Simulation summary

Zr5Sb3S (space group P63/mcm) was studied in PBEsol, where its net magnetic moment equals 0.00 μB/formula unit.
BaTe2F10 (space group C2/c) was studied in HSE06+D3, where its net magnetic moment equals 0.00 μB/formula unit.
Within r2SCAN+U+rVV10, Li2Co(CO3)2·4H2O (space group C2/c) is found to have a net magnetic moment of 0.00 μB/formula unit.
Within r2SCAN, nickel scandium sulfide (NiScS2) (space group P3m1) is found to have a net magnetic moment of 0.81 μB/formula unit.
Within r2SCAN, PtAu3H (space group R3m) is found to have a net magnetic moment of 0.00 μB/formula unit.
YNiHfN3 (space group Pnma) was studied in r2SCAN, where its net magnetic moment equals 0.00 μB/formula unit.
Within r2SCAN+rVV10, Cu3AsS4 (space group I-42m) is found to have a net magnetic moment of 0.00 μB/formula unit.
Within r2SCAN, strontium niobium selenide (SrNb2Se4) (space group P212121) is found to have a net magnetic moment of 0.00 μB/formula unit.
Within r2SCAN, calcium manganese chloride (CaMnCl6) (space group R-3) (remark: another spin order may be lower) is found to have a net magnetic moment of 3.00 μB/formula unit.
V2RuFe intermetallic (space group P4/mmm) was studied in PBE, where its net magnetic moment equals 1.26 μB/formula unit.
Within r2SCAN+U, BaCeTi2O5 (space group P4/mmm) is found to have a net magnetic moment of 0.00 μB/formula unit.
Within HSE06, gallium iron nitride (Ga4Fe4N) (space group I4/mmm) (remark: doubtful; another spin order may be lower) is found to have a net magnetic moment of 1.57 μB/formula unit.
Within r2SCAN, gadolinium vanadium oxide (Gd3VO7) (space group C2221) is found to have a net magnetic moment of 0.00 μB/formula unit.
Within HSE03, copper aluminum nickel oxide (Cu3AlNi2O6) (space group C2/m) (remark: another spin order may be lower) is found to have a net magnetic moment of 2.00 μB/formula unit.
Within r2SCAN, Au2SiO3 (space group P212121) is found to have a net magnetic moment of 0.00 μB/formula unit.
tungsten vanadium sulfide (WVS4) (space group P-6m2) was studied in LDA (VWN), where its net magnetic moment equals 0.00 μB/formula unit.
Within r2SCAN+rVV10, barium bismuth neptunium oxide (BaBiNpO2) (space group P1) is found to have a net magnetic moment of 3.24 μB/formula unit.
Within HSE06, Ba3GeO5 (space group I4/mcm) is found to have a net magnetic moment of 0.00 μB/formula unit.
cobalt platinum telluride (Co3PtTe8) (space group C2/m) was studied in r2SCAN+rVV10, where its net magnetic moment equals 0.00 μB/formula unit.
potassium plutonium chloride (K2PuCl6) (space group C2/m) was studied in HISS, where its net magnetic moment equals 4.00 μB/formula unit.
Within r2SCAN+rVV10, CuC10N2H6I4Cl2 (space group P-1) is found to have a net magnetic moment of 1.0 μB/formula unit.
strontium rhodium silicide (Sr3Rh4Si4) (space group I-43m) was studied in r2SCAN, where its net magnetic moment equals 0.00 μB/formula unit.
maricite-type AgMnVO4 was studied in r2SCAN+U, where its net magnetic moment equals 0.00 μB/formula unit.
Within r2SCAN, Zr3InN (space group Cmcm) is found to have a net magnetic moment of 0.00 μB/formula unit.